Calculated properties

Calculations on La₂Rh₄IrB₄ [No. 69] with DFT (r2SCAN) yield a computed energy gap of 0.00 eV.

With vdW-DF2, we obtain for SrCaAg₄Ge₂S₈ [No. 16] (remark: doubtful: it relaxed to a cell whose proportions differ from the given one's by over 8%) a computed energy gap of 0.30 eV.